Computed values

Formula & Space group & Theory & Result \\
\hline
KTlSiSeS$_2$ & C2/m & r2SCAN+rVV10 & average electron effective mass 1.10 mₑ \\
Sc$_2$Pt$_2$In$_3$Ge & Cm & r2SCAN meta-GGA & interband imaginary permittivity ε″ at 3 eV 16; interband imaginary permittivity ε″ at 5 eV 9.1 \\